* MnGeI (P-3m1): r2SCAN+rVV10 largest atomic magnetic moment 4.33 μB, net magnetization 0.00 T, magnitude of the spin polarisation P at the Fermi energy 0.0 %, energy by which FM order is favored over the best competing order -66 meV per magnetic atom
* RuIrAgTi (P3m1): PET-MAD-S 1.6 (machine-learned potential) lowest zone-center optical phonon frequency (negative if imaginary) 29.81 1/cm
* MgPdCuGe (F-43m): r2SCAN mass density 7.57 g/cc, atomization energy per atom 3.69 eV atom⁻¹, electronic DOS g(EF) 0.271 per eV per atom
* Na2HgS2 (I4/mmm): HSE06@PBE calculated electronic band gap 2.5 eV
* PdSiO2F2 (Cmcm): r2SCAN+rVV10 total magnetic moment per atom 0.0 μ_B/atom
* InGaAlAs3 (Imm2), in the InGaAlP3 lattice: MS2 calculated smallest valence-to-conduction band gap at the same k-point 1.455 eV
* AlInSe2 (I4/mcm): PBEsol mass density 5.222 g/cc, mean nearest-neighbor separation 2.770 Å, lattice parameter a 7.611 Å, cell length c 6.582 Å, mean distance between the aluminum site and the 10 closest atoms 3.235 Å
* PbCu2O2 (C2/c): r2SCAN mass density 8.09 g/cc, E_compound − E_competing phases 9 meV/atom, atomization energy per atom 4.05 eV atom⁻¹
* CsWF7 (Pa-3): r2SCAN static dielectric constant 5
* delafossite LuAgO2: HSE06 static dielectric constant 10
* Ca3Ni9Zn4Al2 (Cmmm): r2SCAN total magnetic moment per atom 0.0 μ_B/atom
* Tb2RuIn (Fm-3m): PBEsol, quasi-harmonic to first order average linear thermal expansion coefficient at 300 K (PBEsol) 11.3 ppm/K, average linear thermal expansion coefficient from 300 to 1000 K calculated with PBEsol 11.6 ppm/K, PBEsol Grüneisen parameter γ at 300 K 1.70, αV BT (300 K, PBEsol) 3.15 MPa/K
* Cs3CuCl5 (C2/c): r2SCAN+rVV10 ΔHf -1.8 eV atom⁻¹
* aluminium nitride, external pressure of 1.5 GPa: PBEsol calculated electronic band gap 4.2 eV; vs lab value: AlN (wurtzite, P63mc) at ambient pressure: band gap 6.28 eV (300 K)
* B1 strontium monoselenide: HSE03 calculated electronic band gap 2.8 eV; vs lab value: band gap 3.81 eV (NaCl structure, 2 K, indirect, X-Gamma)
* tetragonal lutetium digermanate: HSE06 calculated electronic band gap 5.7 eV
* CoCu2Al3 (P4/mmm): PBEsol lattice parameter a 2.903 Å, cell length c 8.735 Å
* CsCu3OTe (P3m1): r2SCAN total magnetic moment per atom 0.0 μ_B/atom
* Co3TaSe4 (P-43m): r2SCANh mass density 6.15 g/cc
* NaCaBi (P63/mmc): PBE cell volume per atom 30 Å³ per atom
* TiCuB (Cmcm): PBE cell volume per atom 11 Å³ per atom
* ZrGeTe4 (Cmc21): r2SCAN+rVV10 minimum in-plane hole mass mh* 0.31 m_0, valence-band effective mass ratio of the heaviest to the lightest in-plane direction 2.7
* tetradymite-type Sb2Te2Se: r2SCAN+rVV10 mass density 6.18 g/cc, E_compound − E_competing phases -12 meV/atom, atomization energy per atom 2.86 eV atom⁻¹
* CuScSeS (P3m1): r2SCAN ΔHf -1.4 eV atom⁻¹